DFT results

Sc2O3 in R-3c by PBE0 => magnetic moment 0.00 μB per formula unit
RbCoGe3O8 in C2, monoclinic by r2SCAN => magnetic moment 0.00 μB per formula unit
Ba2Pt2Au in Immm, orthorhombic by r2SCAN => magnetic moment 0.00 μB per formula unit
RbSn3As3 in Pnma, orthorhombic by HSEsol => magnetic moment 0.00 μB per formula unit